DFT results

According to r2SCAN meta-GGA, cubic IrSbTa6 (space group Pm-3) has a shear modulus of 98.6 GPa, an elastic modulus (E) of 258 GPa, a Poisson's ratio of 0.31, a theoretical density of 16.4 g/cc, a hydrostatic bulk modulus of 223 GPa and a universal anisotropy of 0.48.
According to r2SCAN+U, monoclinic F6Sr2V (space group P21/c) has a shear modulus of 21.1 GPa, an elastic modulus (E) of 53.9 GPa, a Poisson's ratio of 0.28, a theoretical density of 4.17 g/cc, a hydrostatic bulk modulus of 33.7 GPa and a universal anisotropy of 1.7.
At the r2SCAN meta-GGA level, PdAu3In3Sn3 (space group P3m1) shows a shear modulus of 24.1 GPa, an elastic modulus (E) of 65.8 GPa, a Poisson's ratio of 0.36, a theoretical density of 10.1 g/cc, a hydrostatic bulk modulus of 80.8 GPa and a universal anisotropy of 0.64.
At the r2SCAN+rVV10 level, tetragonal CsGaSnTe4 (space group P4/nbm) shows a shear modulus of 5 GPa and an elastic modulus (E) of 13 GPa.
According to r2SCAN meta-GGA, tetragonal KMnP (space group P4/nmm) has a shear modulus of 23.1 GPa, an elastic modulus (E) of 55.6 GPa, a Poisson's ratio of 0.20, a theoretical density of 3.04 g/cc, a hydrostatic bulk modulus of 29.5 GPa and a universal anisotropy of 1.3.
According to r2SCAN meta-GGA, monoclinic ordered Ga0.3Al0.7 (space group C2/m) has a shear modulus of 21.4 GPa, an elastic modulus (E) of 59.0 GPa, a Poisson's ratio of 0.38, a theoretical density of 4.07 g/cc, a hydrostatic bulk modulus of 81.2 GPa and a universal anisotropy of 0.34.
At the r2SCAN meta-GGA level, lisiguangite (BiCuPtS3) shows a shear modulus of 27 GPa and an elastic modulus (E) of 71 GPa.
At the r2SCAN meta-GGA level, Ca2ZnP2 (space group P21/c) shows a shear modulus of 32.2 GPa, an elastic modulus (E) of 81.8 GPa, a Poisson's ratio of 0.27, a theoretical density of 3.14 g/cc, a hydrostatic bulk modulus of 59.3 GPa and a universal anisotropy of 0.45.